Computed values

According to DFT-r2SCAN, tetragonal Pd7MgSb2As2 in I4/mmm, no. 139 has an electric field gradient (EFG) V_zz at magnesium nuclei of 0.12 ×10²¹ V/m², a Mg quadrupolar asymmetry parameter η_Q of 0.00, a magnitude of C_Q(Mg) of 0.592 MHz, a highest ν_NQR(Mg) of 0.177 MHz, an electric field gradient (EFG) V_zz at antimony nuclei of -7.68 ×10²¹ V/m² and a Sb quadrupolar asymmetry parameter η_Q of 0.00.

According to r2SCAN+rVV10, triclinic C17H15BrN2O3 in P-1, no. 2 has an electric field gradient (EFG) V_zz at bromine nuclei of 74.3 ×10²¹ V/m², a Br quadrupolar asymmetry parameter η_Q of 0.11, a magnitude of C_Q(Br) of 555 MHz and a highest ν_NQR(Br) of 278 MHz.

At the DFT-r2SCAN level, orthorhombic Nb-Fe-Ru-Ir compound NbFeRuIr in Pmmm, no. 47 shows an electric field gradient (EFG) V_zz at niobium nuclei of 1.81 ×10²¹ V/m², a magnitude of C_Q(Nb) of 14.0 MHz, a highest ν_NQR(Nb) of 2.33 MHz, an electric field gradient (EFG) V_zz at iron nuclei of 5.14 ×10²¹ V/m² and a Fe quadrupolar asymmetry parameter η_Q of 0.21.

According to r2SCAN+rVV10, triclinic C14H16MgN2O12 in P-1, no. 2 has an electric field gradient (EFG) V_zz at nitrogen nuclei of -2.80 ×10²¹ V/m², a N quadrupolar asymmetry parameter η_Q of 0.06, a magnitude of C_Q(N) of 1.38 MHz, a highest ν_NQR(N) of 1.06 MHz, an electric field gradient (EFG) V_zz at magnesium nuclei of 0.84 ×10²¹ V/m² and a Mg quadrupolar asymmetry parameter η_Q of 0.39.

According to DFT-r2SCAN, La3Mg in Pm-3m has an electric field gradient (EFG) V_zz at lanthanum nuclei of 10.3 ×10²¹ V/m², a La quadrupolar asymmetry parameter η_Q of 0.00, a magnitude of C_Q(La) of 51.2 MHz, a highest ν_NQR(La) of 11.0 MHz and an electric field gradient (EFG) V_zz at magnesium nuclei of 0.01 ×10²¹ V/m².

At the r2SCAN+U level, orthorhombic FeCu5Y2Ba4O14 in Cmmm, no. 65 shows an electric field gradient (EFG) V_zz at iron nuclei of 7.10 ×10²¹ V/m² and a Fe quadrupolar asymmetry parameter η_Q of 0.04.

According to r2SCAN+rVV10, monoclinic tin tantalum selenide Sn2TaSe6 in C2/m, no. 12 has an electric field gradient (EFG) V_zz at tin nuclei of 3.72 ×10²¹ V/m², a Sn quadrupolar asymmetry parameter η_Q of 0.14, an electric field gradient (EFG) V_zz at tantalum nuclei of -9.36 ×10²¹ V/m², a Ta quadrupolar asymmetry parameter η_Q of 0.49, a magnitude of C_Q(Ta) of 717 MHz and a highest ν_NQR(Ta) of 150 MHz.

According to DFT-r2SCAN, tetragonal lanthanum magnesium gallium nitride La2MgGaN in P4/mmm, no. 123 has an electric field gradient (EFG) V_zz at nitrogen nuclei of 4.00 ×10²¹ V/m², a N quadrupolar asymmetry parameter η_Q of 0.00, a magnitude of C_Q(N) of 1.98 MHz and a highest ν_NQR(N) of 1.48 MHz.

At the r2SCAN+rVV10 level, tetragonal RbCsGeBr4 in I4mm, no. 107 shows an electric field gradient (EFG) V_zz at cesium nuclei of -0.70 ×10²¹ V/m², a Cs quadrupolar asymmetry parameter η_Q of 0.00, a magnitude of C_Q(Cs) of 0.058 MHz, a highest ν_NQR(Cs) of 0.012 MHz, an electric field gradient (EFG) V_zz at rubidium nuclei of -1.43 ×10²¹ V/m² and a Rb quadrupolar asymmetry parameter η_Q of 0.00.

At the DFT-r2SCAN level, tetragonal Y-Ir-Pd compound Y2IrPd in P4/mmm, no. 123 shows an electric field gradient (EFG) V_zz at yttrium nuclei of -3.54 ×10²¹ V/m², an Y quadrupolar asymmetry parameter η_Q of 0.81, an electric field gradient (EFG) V_zz at palladium nuclei of 1.12 ×10²¹ V/m², a Pd quadrupolar asymmetry parameter η_Q of 0.00, a magnitude of C_Q(Pd) of 17.9 MHz and a highest ν_NQR(Pd) of 5.36 MHz.

At the DFT-r2SCAN level, tetragonal Ag2BaGeS4 in I-42m, no. 121 shows an electric field gradient (EFG) V_zz at germanium nuclei of 1.11 ×10²¹ V/m², a Ge quadrupolar asymmetry parameter η_Q of 0.00, a magnitude of C_Q(Ge) of 5.26 MHz, a highest ν_NQR(Ge) of 0.876 MHz, an electric field gradient (EFG) V_zz at sulfur nuclei of 12.6 ×10²¹ V/m² and a S quadrupolar asymmetry parameter η_Q of 0.67.

According to r2SCAN+rVV10, hexagonal dysprosium iron telluride Dy6FeTe2 in P-62m, no. 189 has an electric field gradient (EFG) V_zz at iron nuclei of -0.61 ×10²¹ V/m², a Fe quadrupolar asymmetry parameter η_Q of 0.00, an electric field gradient (EFG) V_zz at tellurium nuclei of -7.12 ×10²¹ V/m² and a Te quadrupolar asymmetry parameter η_Q of 0.00.

At the DFT-r2SCAN level, MgNiGe in I4/mmm shows an electric field gradient (EFG) V_zz at magnesium nuclei of -0.78 ×10²¹ V/m², a Mg quadrupolar asymmetry parameter η_Q of 0.00, a magnitude of C_Q(Mg) of 3.77 MHz, a highest ν_NQR(Mg) of 1.13 MHz, an electric field gradient (EFG) V_zz at nickel nuclei of -1.65 ×10²¹ V/m² and a Ni quadrupolar asymmetry parameter η_Q of 0.49.

According to r2SCAN+rVV10, rhombohedral barium thorium antimonide BaThSb2 in R-3m, no. 166 has an electric field gradient (EFG) V_zz at barium nuclei of -2.95 ×10²¹ V/m², a Ba quadrupolar asymmetry parameter η_Q of 0.00, a magnitude of C_Q(Ba) of 16.9 MHz, a highest ν_NQR(Ba) of 8.43 MHz, an electric field gradient (EFG) V_zz at thorium nuclei of 1.96 ×10²¹ V/m² and a Th quadrupolar asymmetry parameter η_Q of 0.00.

According to DFT-r2SCAN, Nb4MoRu3 in Pmmm has an electric field gradient (EFG) V_zz at molybdenum nuclei of -7.66 ×10²¹ V/m², a Mo quadrupolar asymmetry parameter η_Q of 0.02, a magnitude of C_Q(Mo) of 4.07 MHz and a highest ν_NQR(Mo) of 1.22 MHz.

According to DFT-r2SCAN, orthorhombic calcium iridium oxide Ca2IrO4 in Pbca, no. 61 has an electric field gradient (EFG) V_zz at calcium nuclei of -2.96 ×10²¹ V/m², a Ca quadrupolar asymmetry parameter η_Q of 0.68, a magnitude of C_Q(Ca) of 2.92 MHz and a highest ν_NQR(Ca) of 0.595 MHz.

According to DFT-r2SCAN, Mg3Rh4Si in I4/mmm has an electric field gradient (EFG) V_zz at rhodium nuclei of -0.71 ×10²¹ V/m², a Rh quadrupolar asymmetry parameter η_Q of 0.74, an electric field gradient (EFG) V_zz at silicon nuclei of 0.22 ×10²¹ V/m² and a Si quadrupolar asymmetry parameter η_Q of 0.00.

According to r2SCAN+rVV10, monoclinic rubidium potassium actinium chloride RbK2AcCl6 in P21/c, no. 14 has an electric field gradient (EFG) V_zz at rubidium nuclei of -2.96 ×10²¹ V/m², a Rb quadrupolar asymmetry parameter η_Q of 0.63, a magnitude of C_Q(Rb) of 9.56 MHz, a highest ν_NQR(Rb) of 5.09 MHz, an electric field gradient (EFG) V_zz at potassium nuclei of 1.38 ×10²¹ V/m² and a K quadrupolar asymmetry parameter η_Q of 0.74.

According to DFT-r2SCAN, trigonal zinc hexafluorostannate in P-31c, no. 163 has an electric field gradient (EFG) V_zz at fluorine nuclei of 13.8 ×10²¹ V/m² and a F quadrupolar asymmetry parameter η_Q of 0.22.

According to DFT-r2SCAN, CaTlH in P4/nmm has an electric field gradient (EFG) V_zz at calcium nuclei of 0.24 ×10²¹ V/m², a Ca quadrupolar asymmetry parameter η_Q of 0.00, a magnitude of C_Q(Ca) of 0.239 MHz, a highest ν_NQR(Ca) of 0.051 MHz, an electric field gradient (EFG) V_zz at thallium nuclei of -23.5 ×10²¹ V/m² and a Tl quadrupolar asymmetry parameter η_Q of 0.00.

According to DFT-r2SCAN, SrCu12 in I4/mmm has an electric field gradient (EFG) V_zz at strontium nuclei of 0.81 ×10²¹ V/m², a Sr quadrupolar asymmetry parameter η_Q of 0.00, a magnitude of C_Q(Sr) of 6.00 MHz and a highest ν_NQR(Sr) of 1.00 MHz.

At the DFT-r2SCAN level, monoclinic FrLaSe2O6 in C2/c, no. 15 shows an electric field gradient (EFG) V_zz at selenium nuclei of -34.8 ×10²¹ V/m² and a Se quadrupolar asymmetry parameter η_Q of 0.17.

At the r2SCAN+rVV10 level, orthorhombic silver bismuth tin sulfide AgBi2SnS5 in Cmc21, no. 36 shows an electric field gradient (EFG) V_zz at silver nuclei of -10.6 ×10²¹ V/m², an Ag quadrupolar asymmetry parameter η_Q of 0.43, an electric field gradient (EFG) V_zz at tin nuclei of -1.09 ×10²¹ V/m² and a Sn quadrupolar asymmetry parameter η_Q of 0.30.

At the r2SCAN+U level, triclinic MgMn5TiP6O24 in P1, no. 1 shows an electric field gradient (EFG) V_zz at magnesium nuclei of -0.89 ×10²¹ V/m², a Mg quadrupolar asymmetry parameter η_Q of 0.05, a magnitude of C_Q(Mg) of 4.28 MHz, a highest ν_NQR(Mg) of 1.28 MHz, an electric field gradient (EFG) V_zz at titanium nuclei of -1.05 ×10²¹ V/m² and a Ti quadrupolar asymmetry parameter η_Q of 0.73.